Simulation summary

* AuCaO2 in C2/m, monoclinic: TASK calculated VBM–CBM gap 1.86 eV
* ZnY2S4 in Pnma, orthorhombic: r2SCAN calculated VBM–CBM gap 2.77 eV
* RhFr3H6 in Fm-3m, cubic: r2SCAN calculated VBM–CBM gap 3.09 eV
* Ni3RhSi2 in Pmc2_1, orthorhombic: WC calculated VBM–CBM gap 0.00 eV
* CaLa2PtO6 in P21/c: HSE06 calculated VBM–CBM gap 4.07 eV
* LiPa2UO8 in F222: r2SCAN calculated VBM–CBM gap 0.93 eV
* CdEuGeSe4 in Ama2, orthorhombic: HSEsol calculated VBM–CBM gap 1.64 eV [expt.: band gap 2.25 eV (orthorhombic)]
* Rb2Ga2P2S9 in Pmn21: HSE06 calculated VBM–CBM gap 3.66 eV
* Cu3Pt3Hf2 in Pmmm, orthorhombic, at 3 GPa: r2SCAN calculated VBM–CBM gap 0.00 eV
* InCu2TlCl6 in R-3, rhombohedral, at 2 GPa: GW (G0W0@HSE06) calculated VBM–CBM gap 3.77 eV
* MnTe in Cmc2_1, orthorhombic, -1.2% biaxial strain in the (100) plane: HSE06 calculated VBM–CBM gap 2.98 eV [expt.: unstrained MnTe (hexagonal, P63/mmc): optical gap 1.25 eV (300 K, optical absorption and reflection)]
* Cu3Au2, (001) slab, about 15 Å thick, with Ag for the outermost Au: HSE06 calculated VBM–CBM gap 0.00 eV
* SnUIn2Cl8 in P-1, triclinic: HSE06 calculated VBM–CBM gap 2.37 eV
* MnCa3Br8 in R-3m, rhombohedral: HSE06 calculated VBM–CBM gap 4.76 eV
* C2H6Cl2SO in P2_1, monoclinic: mBEEF calculated VBM–CBM gap 3.03 eV
* LiS2 in P21/c: r²SCANh calculated VBM–CBM gap 1.28 eV